| formula | space group | case | method | remark | result | experiment |
|---|---|---|---|---|---|---|
| orthorhombic SbSBr | Pnma, #62 | - | r2SCAN+rVV10 | - | VB1–VB2 splitting 0.19 eV | - |
| tetragonal NbTiPt6 | P4/mmm, #123 | - | DFT (r2SCAN) | - | E_form -0.75 eV per atom | - |
| Pb2CdTeO6 | C2/c | - | DFT (r2SCAN) | - | Vzz(Pb) -11.0 ×10²¹ V/m²; asymmetry parameter of the electric field gradient at Pb 0.31; Vzz(Cd) 4.04 ×10²¹ V/m²; asymmetry parameter of the electric field gradient at Cd 0.68; Vzz(Te) -3.85 ×10²¹ V/m²; asymmetry parameter of the electric field gradient at Te 0.75 | - |
| TaOCl2 | C2/m | - | r2SCAN+rVV10 | - | valence-band density-of-states effective mass 24 m₀; effective density of states in the valence band at 300 K 3e+21 cm^-3; VB1–VB2 splitting 2.00 eV | - |
| L10 CoPt | P4/mmm, #123 | 120° spiral magnetic order | DFT (LDA) | - | calculated electronic band gap 0.00 eV | CoPt (phase not stated): band gap = 0 eV (metallic, no gap) |
| orthorhombic Sc2Ru2Ga | Immm, #71 | - | DFT (r2SCAN) | - | real part of the relative permittivity at 633 nm 2.7; imaginary part of the dielectric function at 633 nm 20 | - |
| monoclinic Li2CaLa3Co3Cu3 | C2, #5 | - | PET-OMat-S (machine-learned potential) | - | highest Γ-point phonon frequency of the simulation cell 322.3 1/cm | - |
| monoclinic HfSnSe3 | P2_1/m, #11 | - | r2SCAN+rVV10 | - | single-crystal elastic constant C11 80.2 GPa; single-crystal elastic constant C12 21.3 GPa; single-crystal elastic constant C13 14.3 GPa; single-crystal elastic constant C22 88.3 GPa; single-crystal elastic constant C23 14.7 GPa; single-crystal elastic constant C33 36.4 GPa | - |
| tetragonal Tl2FeCrF6 | I4/mmm, #139 | - | r2SCAN+U shifted to the HSE06 gap | - | long-wavelength index of refraction 1.80; ε∞ 3.25; real refractive index (589 nm) 1.84; Δn (long-wavelength limit) 0.010; birefringence at 589 nm 0.018; direct absorption onset at α = 1 μm⁻¹ 3.33 eV | - |
| orthorhombic Ti3Pt4Si4 | Immm, #71 | - | DFT (r2SCAN) | - | ωp 1.83 eV; root-mean-square Fermi velocity 1.97 ×10⁵ m/s; ρλ 31.8 ×10⁻¹⁶ Ω m²; lowest plasma frequency ωp 1.73 eV; maximum plasma energy ħω_p 1.96 eV; figure of merit ρλ along the optimal transport axis 25.9 ×10⁻¹⁶ Ω m² | - |
| rhombohedral KCd2Hg2As3 | R-3m, #166 | - | DFT (PBEsol) | - | E_form -0.13 eV per atom | - |
| orthorhombic ZrI2 | Pmn2_1, #31 | - | r2SCAN + SOC | The undoped crystal's own electrons and holes change the coefficient by 10 μV/K or more up to 10¹⁸ per cm³ at 300 K, up to 10²⁰ at 600 K and up to 10²⁰ at 900 K, and the second set's often at heavier doping and lower temperature too. Those values, of which some even have their sign reversed, hang on the gap, and on giving electrons and holes the same relaxation time. r2SCAN usually makes a gap too narrow. HSE06 gives these bands a gap of 0.65 eV | intrinsic c-axis conductivity normalised by the relaxation time τ at 300 K 0.0097 ×10¹⁸ per Ω m s; intrinsic c-axis conductivity normalised by the relaxation time τ at 600 K 0.38 ×10¹⁸ per Ω m s; intrinsic c-axis conductivity normalised by the relaxation time τ at 900 K 1.3 ×10¹⁸ per Ω m s | - |
| Sr2Au6Si3 | P-62m | - | DFT (r2SCAN) | - | worst-axis resistivity scaling figure of merit ρ0 × λ 23.9 ×10⁻¹⁶ Ω m² | - |
| orthorhombic V2O5 | Pmmn, #59 | Ti substitutional on vanadium (Ti_V) | r2SCAN+rVV10 with HSE06 band edges | - | zero-phonon line (ZPL) for electron capture at q = 0 1.94 eV; Franck-Condon shift dFC for capture of an electron by a center of charge 0 1.18 eV; mean energy of the phonons coupled to electron capture by a center of charge 0 72 meV; lower-bound Huang-Rhys factor for capture of an electron by the defect with charge 0 16.3; emission peak energy for radiative electron capture in charge state 0 0.77 eV | - |
| monoclinic LiN3 | C2/m, #12 | - | RPBE | - | elastic stiffness coefficient c33 127 GPa; elastic stiffness coefficient c44 5.3 GPa; elastic stiffness coefficient c66 7.8 GPa | - |
| WPd12Sn3 | P4/mmm | - | DFT (r2SCAN) | - | net magnetic moment μ 0.06 μB/atom | - |
| tetragonal Ti4W8Au3 | I4mm, #107 | - | DFT (r2SCAN) | - | density 15.37 g cm⁻³; energy relative to competing phases 42 meV/atom; atomization energy per atom 6.37 eV per atom; DOS at EF 0.55 per eV per atom | - |
| monoclinic CaIn2Bi3 | C2/c, #15 | - | r2SCAN+rVV10 | - | In NQCC (absolute value) 53.9 MHz; highest nuclear quadrupole resonance frequency of indium 8.67 MHz | - |
| Zn2PtO4 | P4322 | at 600 K | DFT (r2SCAN) | - | frequency ω at which the normalized cumulative κL reaches 50% 46 1/cm; frequency ω at which the normalized cumulative κL reaches 90% 90 1/cm | - |
| ThCr2Si2-type BaZn2P2 | - | - | hybrid DFT (HSE06) | - | calculated Eg^dir 1.00 eV; calculated electronic band gap Eg with SOC included 0.53 eV | - |
| trigonal ordered CdSe0.5S0.5 | P3m1, #156 | (10-10) surface | DFT (r2SCAN) | - | surface formation energy 0.37 J m⁻² | - |
| ZnTeO4 | Pbcn | - | r2SCAN shifted to the HSE06 gap | - | long-wavelength index of refraction 2.02; ε∞ 4.10; real refractive index (589 nm) 2.09; Δn (long-wavelength limit) 0.053; birefringence at 589 nm 0.047; direct absorption onset at α = 1 μm⁻¹ 2.96 eV | - |
| monoclinic Ni8GaSb2 | C2/m, #12 | - | DFT (r2SCAN) | - | interband imaginary permittivity ε″ at 0.5 eV 73; interband imaginary permittivity ε″ at 0.75 eV 44; interband imaginary permittivity ε″ at 1 eV 36; interband imaginary permittivity ε″ at 1.25 eV 34; interband imaginary permittivity ε″ at 1.5 eV 27; interband imaginary permittivity ε″ at 2 eV 18 | - |
| SrLaAgTe3 | Cmcm | - | r2SCAN+rVV10 | - | volume per atom 32.7 Å3/atom | - |
| orthorhombic TiAu5Zn4 | Pmmm, #47 | - | DFT (r2SCAN) | - | single-crystal elastic constant C11 152 GPa; single-crystal elastic constant C12 134 GPa; single-crystal elastic constant C13 129 GPa; single-crystal elastic constant C22 146 GPa; single-crystal elastic constant C23 133 GPa; single-crystal elastic constant C33 153 GPa | - |
| monoclinic C3H6ClNO | P2_1/c, #14 | - | r2SCAN+rVV10 shifted to the HSE06 gap | - | direct absorption onset at α = 1 μm⁻¹ 6.72 eV; calculated offset of the absorption onset above the band gap 0.23 eV; direct absorption onset at α = 10 μm⁻¹ 6.99 eV; α_dir(589 nm) 0.00 per μm; limiting efficiency of a 0.5-micrometre-thick solar cell based on the direct absorption spectrum 0.0 % | - |
| monoclinic Ga(NO2)(NO3)4 | C2, #5 | (1 1 -1) surface | r2SCAN+rVV10 | may be polar | surface formation energy 0.24 J m⁻² | - |
| cubic Lu2HgS4 | Fd-3m, #227 | - | DFT (r2SCAN) | - | Bader volume averaged over Lu sites 13.7 Å^3; Bader volume averaged over Hg sites 25.6 Å^3; Bader volume averaged over S sites 29.3 Å^3 | - |
| cubic Nb6CoPt | Pm-3, #200 | - | DFT (r2SCAN) | - | density of states N(E) averaged over approximately EF ± 0.2 eV 0.768 states/eV per atom; degree of spin polarisation around EF 16.77 %; largest local spin magnetic moment μ_spin 1.507 μ_B | - |
| monoclinic YP5 | P2_1/m, #11 | Se substitutional on P (SeP), 4f position, fractional coordinates 0.29, 0.53, 0.4 | r2SCAN with HSE06 band edges | further charges may be stable | (1+/0) donor level above the valence band 0.67 eV; (1+/0) donor level below the conduction band 0.04 eV | - |
| hexagonal CaIn2 | P6_3/mmc, #194 | - | DFT (r2SCAN) | - | ωp 2.04 eV; root-mean-square Fermi velocity 6.02 ×10⁵ m/s; ρλ 75.4 ×10⁻¹⁶ Ω m²; lowest plasma frequency ωp 1.52 eV; maximum plasma energy ħω_p 2.26 eV; figure of merit ρλ along the optimal transport axis 61.8 ×10⁻¹⁶ Ω m² | - |
| Sr2PbO4-type Cd2SnO4 | - | -2.4% biaxial strain parallel to (100) | DFT (r2SCAN) | - | energy difference ΔE with respect to the unstrained lattice 11.80 meV/atom; mean in-plane stress (negative in compression) -6.364 GPa | - |